DFT results

Compound, Symmetry, Functional, Result
Mg4Zn2Al, R-3m, r2SCAN, energy above the ground-state hull 94 meV per atom; cohesive energy (E_coh) 1.90 eV atom⁻¹; electronic DOS g(EF) 0.37 per eV per atom; bare linear specific-heat coefficient γb 6.02 mJ/(mol K²); ρ 3.11 g cm⁻³
Tb4Zn5Ge6, Cmc2_1, r2SCAN, energy above the ground-state hull 97 meV per atom; electronic DOS g(EF) 0.23 per eV per atom; bare linear specific-heat coefficient γb 8.1 mJ/(mol K²); ρ 7.61 g cm⁻³
RbAm2Cl8, C2/m, r2SCAN+rVV10, energy above the ground-state hull 11 meV per atom; cohesive energy (E_coh) 3.70 eV atom⁻¹; electronic DOS g(EF) 0.62 per eV per atom; bare linear specific-heat coefficient γb 16.2 mJ/(mol K²); ρ 5.04 g cm⁻³; heat of formation with spin-orbit effects included -2.238 eV atom⁻¹
YHfIr2, P4/mmm, r2SCAN, energy above the ground-state hull 5 meV per atom; cohesive energy (E_coh) 7.14 eV atom⁻¹; electronic DOS g(EF) 0.54 per eV per atom; bare linear specific-heat coefficient γb 5.12 mJ/(mol K²); ρ 14.47 g cm⁻³; heat of formation with spin-orbit effects included -0.945 eV atom⁻¹